- HfTaNi<sub>6</sub> intermetallic (P-6m2): r2SCAN meta-GGA resistivity times mean free path along worst axis 35.3 ×10⁻¹⁶ Ω m²
- Nb<sub>5</sub>V intermetallic (Cmmm): r2SCAN meta-GGA resistivity times mean free path along worst axis 9.34 ×10⁻¹⁶ Ω m²
- erbium silicide (ErSi) (Pnma): r2SCAN meta-GGA resistivity times mean free path along worst axis 41.0 ×10⁻¹⁶ Ω m²
- Cu<sub>2</sub>PS<sub>4</sub> (I-42m): r2SCAN meta-GGA resistivity times mean free path along worst axis 34.6 ×10⁻¹⁶ Ω m², spin polarisation of current -67 %
- potassium strontium platinum oxide (KSr<sub>3</sub>PtO<sub>6</sub>) (R-3c): r2SCAN meta-GGA resistivity times mean free path along worst axis 98.0 ×10⁻¹⁶ Ω m², spin polarisation of current -99 %
- La3Co4Zn2 (C2/m): r2SCAN meta-GGA resistivity times mean free path along worst axis 64.0 ×10⁻¹⁶ Ω m²
- Ti<sub>12</sub>IrIn<sub>3</sub> intermetallic (P4/mmm): r2SCAN meta-GGA resistivity times mean free path along worst axis 36.6 ×10⁻¹⁶ Ω m², spin polarisation of current 36 %
- Zr3PdPt2In2Al (Amm2): r2SCAN meta-GGA resistivity times mean free path along worst axis 334 ×10⁻¹⁶ Ω m²
- gadolinium scandium gallium oxide (Gd<sub>2</sub>Sc<sub>2</sub>Ga<sub>2</sub>O) (I4/mmm): r2SCAN meta-GGA resistivity times mean free path along worst axis 101 ×10⁻¹⁶ Ω m²
- LuCu<sub>3</sub>Al<sub>2</sub> intermetallic (Cmmm): r2SCAN meta-GGA resistivity times mean free path along worst axis 12.1 ×10⁻¹⁶ Ω m²
- Ba3IrIn3 (C2/m): r2SCAN meta-GGA resistivity times mean free path along worst axis 83.0 ×10⁻¹⁶ Ω m²
- Sc2RuAu (P4/mmm): r2SCAN meta-GGA resistivity times mean free path along worst axis 13.4 ×10⁻¹⁶ Ω m²
- scandium titanium phosphide (Sc<sub>3</sub>TiP<sub>4</sub>) (Cmmm): r2SCAN meta-GGA resistivity times mean free path along worst axis 21.0 ×10⁻¹⁶ Ω m²
- GeSbS (C2/m): r2SCAN+rVV10 resistivity times mean free path along worst axis 206 ×10⁻¹⁶ Ω m²
- calcium copper nickel nitride (Ca<sub>2</sub>CuNiN<sub>2</sub>) (Pmmm): r2SCAN meta-GGA resistivity times mean free path along worst axis 975 ×10⁻¹⁶ Ω m²
- La5AuGe2 (I4/mcm): r2SCAN meta-GGA resistivity times mean free path along worst axis 37.9 ×10⁻¹⁶ Ω m², spin polarisation of current 14 %
- SrCu<sub>6</sub>Al intermetallic (Immm): r2SCAN meta-GGA resistivity times mean free path along worst axis 19.8 ×10⁻¹⁶ Ω m²
- SrPtGe2Si (I4mm): r2SCAN meta-GGA resistivity times mean free path along worst axis 18.1 ×10⁻¹⁶ Ω m²
- YAu2GaAl (P4/nmm): r2SCAN meta-GGA resistivity times mean free path along worst axis 21.0 ×10⁻¹⁶ Ω m²
- Sr<sub>2</sub>AgHg intermetallic (Amm2): r2SCAN meta-GGA resistivity times mean free path along worst axis 23.6 ×10⁻¹⁶ Ω m²
- titanium tin selenide (TiSnSe<sub>4</sub>) (P2/m): r2SCAN+rVV10 resistivity times mean free path along worst axis 89.7 ×10⁻¹⁶ Ω m²
- BaNiIn2 (Cmcm): r2SCAN meta-GGA resistivity times mean free path along worst axis 25.1 ×10⁻¹⁶ Ω m²
- calcium lanthanum palladium germanide (CaLaPd<sub>5</sub>Ge<sub>2</sub>) (P4/mmm): r2SCAN meta-GGA resistivity times mean free path along worst axis 24.2 ×10⁻¹⁶ Ω m²
- Mg<sub>2</sub>Ag<sub>2</sub>Zn intermetallic (C2/m): r2SCAN meta-GGA resistivity times mean free path along worst axis 12.7 ×10⁻¹⁶ Ω m²
- Ti<sub>4</sub>SnBi intermetallic (C2/m): r2SCAN meta-GGA resistivity times mean free path along worst axis 29.2 ×10⁻¹⁶ Ω m², spin polarisation of current 13 %
- La<sub>2</sub>Cu<sub>5</sub>Au<sub>5</sub> intermetallic (Pmmm): r2SCAN meta-GGA resistivity times mean free path along worst axis 18.8 ×10⁻¹⁶ Ω m²
- Pd<sub>6</sub>Ba<sub>2</sub>GeB (R-3m): r2SCAN meta-GGA resistivity times mean free path along worst axis 28.8 ×10⁻¹⁶ Ω m²
- lanthanum gold selenide (La<sub>4</sub>AuSe<sub>3</sub>) (P2/c): r2SCAN+rVV10 resistivity times mean free path along worst axis 48.7 ×10⁻¹⁶ Ω m²
- lanthanum nickel gallium phosphide (LaNi<sub>2</sub>GaP) (P4/nmm): r2SCAN meta-GGA resistivity times mean free path along worst axis 17.8 ×10⁻¹⁶ Ω m²
- Ca<sub>2</sub>GaBi<sub>4</sub> intermetallic (I4/mmm): r2SCAN+rVV10 resistivity times mean free path along worst axis 49.1 ×10⁻¹⁶ Ω m²
- Sr<sub>3</sub>Au<sub>3</sub>Zn<sub>2</sub> intermetallic (Cmcm): r2SCAN meta-GGA resistivity times mean free path along worst axis 31.9 ×10⁻¹⁶ Ω m²
- TiNbVZn intermetallic (P4mm): r2SCAN meta-GGA resistivity times mean free path along worst axis 18.6 ×10⁻¹⁶ Ω m²